{"compound": "monoclinic Cl6KMnSr", "space_group": "C2/c", "method": "r²SCAN+U+rVV10 shifted to the HSE06 gap", "long-wavelength limit of the optical refractive index n∞": 1.74, "optical dielectric constant": 3.01, "n(589 nm)": 1.80, "Δn(λ → ∞)": 0.147, "Δn at 589 nm": 0.243, "direct absorption onset at α = 1 μm⁻¹ [eV]": 1.88}
{"compound": "orthorhombic BH7N2", "space_group": "Pbcn", "method": "r²SCAN+rVV10 shifted to the HSE06 gap", "long-wavelength limit of the optical refractive index n∞": 1.58, "optical dielectric constant": 2.51, "n(589 nm)": 1.60, "Δn(λ → ∞)": 0.046, "Δn at 589 nm": 0.049, "reciprocal dispersive power": 60}
{"compound": "monoclinic Br5LiNp", "space_group": "C2/c", "method": "r²SCAN+rVV10 shifted to the HSE06 gap", "long-wavelength limit of the optical refractive index n∞": 1.87, "optical dielectric constant": 3.50, "n(589 nm)": 1.94, "Δn(λ → ∞)": 0.067, "Δn at 589 nm": 0.084, "reciprocal dispersive power": 16}
{"compound": "trigonal Li2MnN2", "space_group": "P-3m1", "method": "r²SCAN shifted to the HSE06 gap", "long-wavelength limit of the optical refractive index n∞": 2.98, "optical dielectric constant": 8.86, "n(589 nm)": 3.53, "Δn(λ → ∞)": 0.527, "Δn at 589 nm": 0.961, "direct absorption onset at α = 1 μm⁻¹ [eV]": 2.32}
{"compound": "monoclinic LaYO3 (lanthanum yttrium oxide)", "space_group": "P21/m", "method": "r²SCAN shifted to the HSE06 gap", "long-wavelength limit of the optical refractive index n∞": 1.85, "optical dielectric constant": 3.44, "n(589 nm)": 1.89, "Δn(λ → ∞)": 0.037, "Δn at 589 nm": 0.039, "reciprocal dispersive power": 37}
{"compound": "NaPr2IrO6", "space_group": "P21/c", "method": "r²SCAN shifted to the HSE06 gap", "long-wavelength limit of the optical refractive index n∞": 2.38, "optical dielectric constant": 5.69, "n(589 nm)": 2.47, "Δn(λ → ∞)": 0.199, "Δn at 589 nm": 0.683, "direct absorption onset at α = 1 μm⁻¹ [eV]": 1.64}
{"compound": "YBiTe3", "space_group": "P21/m", "method": "r²SCAN shifted to the HSE06 gap + SOC", "long-wavelength limit of the optical refractive index n∞": 3.73, "optical dielectric constant": 13.9, "n(589 nm)": 4.20, "Δn(λ → ∞)": 0.400, "Δn at 589 nm": 0.169, "direct absorption onset at α = 1 μm⁻¹ [eV]": 0.93}
{"compound": "K3Ba2OsO6", "space_group": "C2/m", "method": "r²SCAN shifted to the HSE06 gap", "long-wavelength limit of the optical refractive index n∞": 1.95, "optical dielectric constant": 3.79, "n(589 nm)": 2.02, "Δn(λ → ∞)": 0.061, "Δn at 589 nm": 0.067, "reciprocal dispersive power": 13}
{"compound": "monoclinic C6H11NO3", "space_group": "P21", "method": "r²SCAN+rVV10 shifted to the HSE06 gap", "long-wavelength limit of the optical refractive index n∞": 1.60, "optical dielectric constant": 2.57, "n(589 nm)": 1.62, "Δn(λ → ∞)": 0.060, "Δn at 589 nm": 0.063, "reciprocal dispersive power": 68}
{"compound": "orthorhombic CoHgO8Pu2", "space_group": "Cmmm", "method": "r²SCAN+U shifted to the HSE06 gap", "long-wavelength limit of the optical refractive index n∞": 2.58, "optical dielectric constant": 6.64, "Δn(λ → ∞)": 0.572, "Δn at 589 nm": 0.055, "direct absorption onset at α = 1 μm⁻¹ [eV]": 1.99, "computed onset–gap separation (E_onset − E_gap) [eV]": 0.08}
{"compound": "alpha-DyKO8W2", "method": "r²SCAN shifted to the HSE06 gap", "long-wavelength limit of the optical refractive index n∞": 2.05, "optical dielectric constant": 4.22, "n(589 nm)": 2.10, "Δn(λ → ∞)": 0.048, "Δn at 589 nm": 0.051, "reciprocal dispersive power": 31}
{"compound": "monoclinic BiInNa2O4", "space_group": "P2/m", "method": "r²SCAN shifted to the HSE06 gap", "long-wavelength limit of the optical refractive index n∞": 2.12, "optical dielectric constant": 4.47, "n(589 nm)": 2.21, "Δn(λ → ∞)": 0.162, "Δn at 589 nm": 0.183, "reciprocal dispersive power": 16}
{"compound": "LiYSeS", "space_group": "R3m", "method": "r²SCAN shifted to the HSE06 gap", "long-wavelength limit of the optical refractive index n∞": 2.38, "optical dielectric constant": 5.65, "n(589 nm)": 2.51, "Δn(λ → ∞)": 0.092, "Δn at 589 nm": 0.120, "reciprocal dispersive power": 13}
{"compound": "monoclinic CCaCl2N2Yb", "space_group": "Cm", "method": "r²SCAN shifted to the HSE06 gap + SOC", "long-wavelength limit of the optical refractive index n∞": 1.92, "optical dielectric constant": 3.68, "n(589 nm)": 2.02, "Δn(λ → ∞)": 0.242, "Δn at 589 nm": 0.265, "reciprocal dispersive power": 6.6}
{"compound": "rhombohedral CsNp3O12Rb2", "space_group": "R-3m", "method": "r²SCAN shifted to the HSE06 gap + SOC", "long-wavelength limit of the optical refractive index n∞": 2.03, "optical dielectric constant": 4.14, "n(589 nm)": 2.17, "Δn(λ → ∞)": 0.135, "Δn at 589 nm": 0.258, "direct absorption onset at α = 1 μm⁻¹ [eV]": 2.62}
{"compound": "triclinic C2F6O3", "space_group": "P-1", "method": "r²SCAN+rVV10 shifted to the HSE06 gap", "long-wavelength limit of the optical refractive index n∞": 1.42, "optical dielectric constant": 2.02, "n(589 nm)": 1.43, "Δn(λ → ∞)": 0.126, "Δn at 589 nm": 0.132, "reciprocal dispersive power": 100}
{"compound": "hexagonal AsCa3P2", "space_group": "P-62m", "method": "r²SCAN+rVV10 shifted to the HSE06 gap", "long-wavelength limit of the optical refractive index n∞": 2.79, "optical dielectric constant": 7.77, "n(589 nm)": 3.29, "Δn(λ → ∞)": 0.745, "Δn at 589 nm": 1.268, "direct absorption onset at α = 1 μm⁻¹ [eV]": 1.91}
{"compound": "monoclinic BaF8V2", "space_group": "C2/m", "method": "r²SCAN+U shifted to the HSE06 gap", "long-wavelength limit of the optical refractive index n∞": 1.57, "optical dielectric constant": 2.46, "n(589 nm)": 1.58, "Δn(λ → ∞)": 0.080, "Δn at 589 nm": 0.086, "reciprocal dispersive power": 57}
{"compound": "tetragonal FeGeNa2S4", "space_group": "I-4", "method": "r²SCAN shifted to the HSE06 gap", "long-wavelength limit of the optical refractive index n∞": 2.09, "optical dielectric constant": 4.39, "n(589 nm)": 2.22, "Δn(λ → ∞)": 0.059, "Δn at 589 nm": 0.063, "reciprocal dispersive power": 7.7}
{"compound": "LiZnAsS4", "space_group": "I-4", "method": "r²SCAN shifted to the HSE06 gap", "long-wavelength limit of the optical refractive index n∞": 2.23, "optical dielectric constant": 4.96, "n(589 nm)": 2.33, "Δn(λ → ∞)": 0.074, "Δn at 589 nm": 0.076, "reciprocal dispersive power": 16}
{"compound": "monoclinic silicon pyrophosphate", "method": "r²SCAN shifted to the HSE06 gap", "long-wavelength limit of the optical refractive index n∞": 1.59, "optical dielectric constant": 2.54, "n(589 nm)": 1.60, "Δn(λ → ∞)": 0.014, "Δn at 589 nm": 0.014, "reciprocal dispersive power": 96}
{"compound": "CaSnO3", "space_group": "P21/c", "method": "r²SCAN shifted to the HSE06 gap", "long-wavelength limit of the optical refractive index n∞": 1.89, "optical dielectric constant": 3.57, "n(589 nm)": 1.92, "Δn(λ → ∞)": 0.044, "Δn at 589 nm": 0.045, "reciprocal dispersive power": 38}
{"compound": "monoclinic AcBi2Na3Se6", "space_group": "C2/m", "method": "r²SCAN shifted to the HSE06 gap + SOC", "long-wavelength limit of the optical refractive index n∞": 2.94, "optical dielectric constant": 8.63, "n(589 nm)": 3.86, "Δn(λ → ∞)": 0.197, "Δn at 589 nm": 0.549, "direct absorption onset at α = 1 μm⁻¹ [eV]": 2.13}
{"compound": "Ba3SnTeS4", "space_group": "Cmcm", "method": "r²SCAN+rVV10 shifted to the HSE06 gap", "long-wavelength limit of the optical refractive index n∞": 2.30, "optical dielectric constant": 5.28, "n(589 nm)": 2.43, "Δn(λ → ∞)": 0.029, "Δn at 589 nm": 0.032, "reciprocal dispersive power": 13}